{"formula": "monoclinic Na₂Sc₂RuO₆", "sg": "C2/m", "xc": "r²SCAN", "net moment [μB/formula unit]": 0.00}
{"formula": "monoclinic AgUVO₆", "sg": "P2₁/c", "xc": "r²SCAN+U", "net magnetic moment [μB/formula unit]": 0.00}
{"formula": "ReFeAs", "sg": "P-62m", "xc": "GGA-PBE", "net moment [μB/formula unit]": 0.29}
{"formula": "HfTe2", "sg": "P63mc", "xc": "r²SCAN+rVV10", "magnetic moment [μB per formula unit]": 0.00}
{"formula": "UIrGe2", "sg": "Immm", "xc": "MS1", "remark": "other calculations of this phase find no net moment", "net magnetic moment per f.u. [μ_B]": 2.04}
{"formula": "cubic MgZrCl₆", "sg": "Fm3̄m", "xc": "r²SCAN", "total magnetic moment [μB per formula unit]": 0.00}
{"formula": "orthorhombic Sr₃Zr₂O₇", "sg": "Ccce", "xc": "HSE06", "total magnetic moment [μB per formula unit]": 0.00}
{"formula": "orthorhombic KC₂PO₄N₄H₆", "sg": "Fdd2", "xc": "r²SCAN", "net magnetic moment [μB/formula unit]": 0.00}
{"formula": "triclinic V₂AgO₆", "sg": "P1̄", "xc": "HLE17", "remark": "other calculations of this phase find no net moment", "total magnetic moment [μB per formula unit]": 1.00}
{"formula": "rhombohedral Li₂NiMn₃O₈", "sg": "R3̄m", "xc": "r²SCAN", "net magnetic moment per f.u. [μ_B]": 7.0}
{"formula": "orthorhombic Mo₃N₂Cl₁₁", "sg": "Pca2₁", "xc": "r²SCAN+U+rVV10", "magnetic moment per formula unit [μB]": 1.00}
{"formula": "CoMn2O4", "sg": "I41/amd", "xc": "r²SCAN+U", "remark": "the magnetic order is undecided", "net magnetic moment per f.u. [μ_B]": 0.00}
{"formula": "Mg5Au4Al11", "sg": "C2/m", "xc": "r²SCAN", "magnetic moment [μB/formula unit]": 0.00}
{"formula": "tetragonal Ag₄Cu₃F₁₀", "sg": "I4/mmm", "xc": "r²SCAN", "magnetic moment [μB/formula unit]": 3.00}
{"formula": "monoclinic KVO₃", "sg": "C2/c", "xc": "r²SCAN", "net magnetic moment per f.u. [μ_B]": 0.00}
{"formula": "rhombohedral Zn₃ScAlO₆", "sg": "R3m", "xc": "r²SCAN+rVV10", "magnetic moment per formula unit [μB]": 0.00}